Crystal & Space group & Theory & Remark & Result \\
\hline
tetragonal Ce$_{3}$W$_{2}$N$_{6}$ & I4/mmm & DFT-r2SCAN & - & unit cell volume (Z = 2) 306.7 Å³ \\
monoclinic Ag$_{2}$CdSiTe$_{4}$ & C2 & DFT-PBEsol & doubtful: it relaxed to a cell whose proportions differ from the given one's by over 8% & unit cell volume (16 atoms) 488.9 Å³ \\
InGa5N6 & Cm & DFT-PBEsol & - & cell volume (Z = 2) 287.9 Å³; volume per atom 11.99 Å³ \\
Ba2RuBiO6 & Fm-3m & MACE-MPA-0 (machine-learned potential) & not the ground state & volume of the conventional unit cell 634.1 Å³; number of formula units Z 4 \\
rock-salt tin monophosphide & - & PET-OMAD-S (machine-learned potential) & - & cell volume 167.3 Å³; number of formula units Z 4 \\
orthorhombic Sc$_{3}$Mg$_{2}$Cu$_{3}$ & Immm & DFT-r2SCAN & - & unit cell volume 291.5 Å³; number of formula units Z 2 \\
zinc-blende boron arsenide & - & GFN1-xTB (tight binding) & - & cell volume (8 atoms) 104.4 Å³ \\
orthorhombic CsCuZrSe$_{3}$ & Cmcm & r²SCAN+rVV10 & - & unit cell volume (Z = 4) 632.6 Å³ \\
monoclinic PdNbO$_{4}$ & P2/c & DFT-r2SCAN & - & unit cell volume 279.6 Å³; number of atoms in the cell 24; volume per atom 11.65 Å³ \\
trigonal Al$_{3}$H$_{7}$S & P3m1 & r²SCAN+rVV10 & - & unit-cell volume (11 atoms) 145.2 Å³ \\
triclinic HgGa$_{2}$S$_{2}$Se$_{2}$ & P1 & DFT-PBEsol & - & volume of the unit cell 166.8 Å³; number of formula units Z 1 \\
Sc5Co2Bi & I4/mcm & DFT-r2SCAN & - & conventional cell volume (32 atoms) 663.4 Å³ \\
TiTe & P-6m2 & SCAN & - & unit cell volume (2 atoms) 41.59 Å³; volume per atom 20.80 Å³ \\
monoclinic Hf$_{3}$S$_{3}$Se$_{2}$Te & Cm & r²SCAN+D3(BJ) & - & unit cell volume 443.5 Å³; number of formula units Z 2 \\
TaTiW4 & C2/m & DFT-r2SCAN & - & cell volume 195.2 Å³; number of atoms in the cell 12; volume per atom 16.27 Å³ \\
Mn2NiO3 & P-3m1 & rigid-ion Morse (force field) & - & volume of the conventional unit cell (Z = 1) 61.87 Å³; volume per atom 10.31 Å³ \\
monoclinic La$_{6}$Ru$_{2}$Rh & C2/m & DFT-r2SCAN & - & unit-cell volume (18 atoms) 562.7 Å³; volume per atom 31.26 Å³ \\
LiCuAlGaSe4 & I-4 & PBEsol+D3 & - & volume of the unit cell (16 atoms) 346.3 Å³ \\
orthorhombic yttrium orthoferrite & - & vdW-DF-cx & - & unit cell volume (20 atoms) 221.2 Å³; volume per atom 11.06 Å³ \\
trigonal LaGa$_{2}$Ge$_{2}$ & P$\bar{3}$m1 & DFT-PBEsol & - & cell volume V (Z = 1) 110.9 Å³ \\
triclinic Ag$_{5}$Al$_{3}$ & P1 & DFT-r2SCAN & - & unit-cell volume 131.3 Å³; number of atoms in the cell 8 \\
UPb$_2$F$_8$ & #139 & r²SCAN+U & - & volume of the conventional unit cell (Z = 2) 398.2 Å³ \\
tetragonal LaPd$_{2}$Ge$_{2}$ & I4/mmm & PET-MAD-S 1.6 (machine-learned potential) & - & unit cell volume (10 atoms) 192.7 Å³ \\
tetragonal lithium oxide & P4$_{2}$/mnm & PET-OMAD-S (machine-learned potential) & - & unit cell volume 56.03 Å³; number of atoms in the cell 6; volume per atom 9.338 Å³ \\
C54 titanium digermanide & Fddd & DFT-PBEsol & - & conventional cell volume (24 atoms) 371.8 Å³ \\
monoclinic K$_{2}$CoTe$_{2}$O$_{6}$ & C2/m & PBE+U & - & volume of the conventional unit cell 380.8 Å³; number of formula units Z 2 \\
Pt5Zn3 & R-3m & MACE-MPA-0 (machine-learned potential) & - & unit cell volume (hexagonal axes, 24 atoms) 359.5 Å³ \\
orthorhombic Ge$_{3}$TiO$_{8}$ & Pmmm & DFT-r2SCAN & - & cell volume 115.3 Å³; number of atoms in the cell 12 \\
trigonal Mg$_{5}$ZnO$_{6}$ & P$\bar{3}$m1 & DFT (LDA) & - & unit cell volume (Z = 1) 109.0 Å³ \\
tetragonal CsBe$_{4}$Sb$_{3}$ & P4/mmm & r²SCAN+D4 & - & unit cell volume 185.9 Å³; number of formula units Z 1 \\
D022 TaPd3 & I4/mmm & DFT-r2SCAN & - & unit cell volume (8 atoms) 121.4 Å³ \\
rhombohedral Pb$_{2}$Sb$_{3}$O$_{9}$F & R$\bar{3}$ & HSE06+D3 & - & volume of the conventional unit cell (hexagonal axes, Z = 6) 1390 Å³; volume per atom 15.45 Å³ \\